1. tetragonal Li<sub>13</sub>AlSi<sub>2</sub>Te<sub>4</sub> [P-4m2]: r²SCAN+rVV10 net magnetic moment 0.00 μB/formula unit
2. triclinic W<sub>7</sub>PoO<sub>24</sub> [P1]: r²SCAN+U net magnetic moment 0.00 μB/formula unit
3. Co2VGa [Fm-3m]: r²SCAN+rVV10 net magnetic moment 2.0 μB/formula unit
4. tetragonal RbHTe [P4/nmm]: r²SCAN+rVV10 net magnetic moment 0.00 μB/formula unit
5. trigonal KNi<sub>2</sub>AsO<sub>6</sub> [P312]: r²SCAN+U net magnetic moment 0.00 μB/formula unit
6. monoclinic Rb<sub>2</sub>Cu<sub>2</sub>Mn<sub>2</sub>TeS<sub>3</sub> [C2]: LDA (remark: not the ground state) net magnetic moment 10.0 μB/formula unit
7. cubic LuTmIn<sub>2</sub> [Fm-3m]: r2SCAN (remark: another spin order may be lower) net magnetic moment 1.53 μB/formula unit
8. monoclinic Fe<sub>2</sub>Ni<sub>3</sub>Pd<sub>2</sub> [C2/m]: r2SCAN net magnetic moment 9.05 μB/formula unit
9. Cs9K3Mn2W4O24 [P-3m1]: r²SCAN+U (remark: the magnetic order is undecided) net magnetic moment 2.00 μB/formula unit
10. CuBr [R3m]: r²SCAN+D4 net magnetic moment 0.00 μB/formula unit
11. trigonal Co<sub>5</sub>Al<sub>6</sub> [P-3m1]: r2SCAN net magnetic moment 0.00 μB/formula unit
12. tetragonal CrRh [P4/mmm]: PBE net magnetic moment 0.00 μB/formula unit
13. YRh2Si2 [I4/mmm]: PBE net magnetic moment 0.00 μB/formula unit
14. tetragonal LaCe<sub>2</sub>SnO [P4/mmm]: PBEsol+U (remark: another spin order may be lower) net magnetic moment 1.57 μB/formula unit
15. Rb3Ac2Ta3O12 [R3]: HSE06 net magnetic moment 0.00 μB/formula unit
16. tetragonal CsRbReO<sub>4</sub> [I-4]: WC (remark: other calculations of this phase find no net moment) net magnetic moment 1.00 μB/formula unit